Calculations on AsHfOs in P-62m, No. 189 with DFT-r2SCAN yield a nearest neighbours (Os–As) of 2.51 Å and a nearest neighbours (Hf–As) of 2.75 Å.
With DFT-r2SCAN, we obtain for Mg2SSe in P-4m2, No. 115 a nearest neighbours (Mg–S) of 2.47 Å and a nearest neighbours (Mg–Se) of 2.56 Å.
Calculations on Au3Ca6Zn in P21/m, No. 11 with DFT-r2SCAN yield a nearest neighbours (Au–Zn) of 2.82 Å and a nearest neighbours (Ca–Au) of 2.93 Å.
Calculations on Ba3Nb2O7 in Cmmm, No. 65 with r2SCAN+rVV10 yield a nearest neighbours (Nb–O) of 2.01 Å and a nearest neighbours (Ba–O) of 2.79 Å.
With DFT-r2SCAN, we obtain for Au7ZnIn2Sb2 in I4/mmm a nearest neighbours (Au–In) of 2.67 Å, a nearest neighbours (Au–Sb) of 2.75 Å and a nearest neighbours (Au–Zn) of 2.82 Å.
Calculations on As2RaU in R-3m, No. 166 with r2SCAN+rVV10 yield a nearest neighbours (U–As) of 2.94 Å and a nearest neighbours (Ra–As) of 3.42 Å.
With DFT-r2SCAN, we obtain for Pd9Y2Zr in P4/mmm, No. 123 a nearest neighbours (Pd–Pd) of 2.80 Å, a nearest neighbours (Zr–Pd) of 2.80 Å and a nearest neighbours (Y–Pd) of 2.87 Å.
With DFT-r2SCAN, we obtain for AgNa2NbS4 in I-42m, No. 121 a nearest neighbours (Nb–S) of 2.30 Å, a nearest neighbours (Ag–S) of 2.63 Å and a nearest neighbours (Na–S) of 3.01 Å.